Al6C3N2 (R-3m, no. 166) was studied in r²SCAN, where its phonon mean-free-path at a normalised accumulated thermal conductivity of 0.5 at room temperature (Peierls–Boltzmann equation, r²SCAN) equals 47.0 nm and its four-phonon contribution to the total scattering rate of heat-carrying phonons at room temperature (BTE, r2SCAN) equals 3.4 %. Within r2SCAN+rVV10, the zirconium tin oxide ZrSnO3 (R-3, no. 148) is found to have an area-normalized exfoliation energy of 14.8 meV Å⁻², an exfoliation energy of 38 meV/atom and a monolayer ionization energy of 5.87 eV. KCuVCl6 (C2) was studied in r2SCAN+U+rVV10, where its formation enthalpy equals -1.40 eV per atom. intermetallic Sr2Au3Zn4Bi (P-4m2, no. 115) was studied in r²SCAN, where its bulk resistivity times mean free path along the axis where the product is largest equals 99.9 ×10⁻¹⁶ Ω m². Mo2NO5Sr2 (P4/mmm, no. 123) was studied in MACE-MPA-0 (machine-learned potential), where its elastic constant C44 equals 58.34 GPa, its Poisson's ratio (Hill) equals 0.319, its polycrystalline longitudinal elastic wave velocity vl equals 6.310 km/s, its transverse wave speed cT in a polycrystalline solid equals 3.256 km/s and its θD from the mean sound velocity equals 456.8 K. the thallium americium sulfide TlAmS2 (R-3m, no. 166) was studied in r2SCAN+rVV10, where its spectral width of the indefinite-permittivity range equals 0.11 eV and its ⟨ε2^inter⟩ (800–2500 nm) equals 2.8. Ba2Cr3La3O15Ti2 (Cmmm, no. 65) was studied in r2SCAN+U, where its conduction-band effective mass equals 2.60 m_e. Within r2SCAN with HSE06 band edges, Ga on Ca's site in CaGa4O7 (C2/c) (in the growth that favours it most) (remark: further charges may be stable) is found to have an E_form (EF at midgap) of 0.46 eV. Cd6S5Te (R3, no. 146) (external pressure of 4.5 GPa) was studied in Stillinger-Weber (force field), where its mean atomic volume equals 24.4 A^3/atom. the scandium zirconium titanium nitride ScZrTi6N8 (Fm-3m, no. 225) was studied in r²SCAN, where its mean atomic volume equals 10.1 A^3/atom. Within r²SCAN, intermetallic Zr2Zn2Ga (P4/mbm, no. 127) is found to have an electronic density of states at the Fermi level N(EF) of 0.50 per eV per atom. the orthorhombic W2C(010)/monoclinic Ta2O5(110) interface was studied in r2SCAN+rVV10 (remark: this method failed a lab check: work of separation), where its work of separation (WoS) equals 2.08 J/m^2. the radium ytterbium silver selenide RaYbAgSe3 (Cmcm, no. 63) was studied in r2SCAN+rVV10, where its mean atomic volume equals 27.3 A^3/atom. the zinc indium titanium oxide ZnIn2TiO6 (R3, no. 146) was studied in r²SCAN (remark: without LO-TO splitting), where its top zone-centre optical mode equals 680 cm^-1. Within r2SCAN with HSE06 band edges, H_i in potassium magnesium hydride K2MgH4 (I4/mmm, no. 139) (assuming phase equilibrium with the bulk decomposition products) is found to have an E_form at the VBM (q = +1) of -0.69 eV, an E_form at the VBM (q = 0) of 2.30 eV and an E_form at the VBM (q = -1) of 4.82 eV. CuS3Sb (Pnma, no. 62) was studied in HSE, where its calculated energy band gap equals 0.00 eV.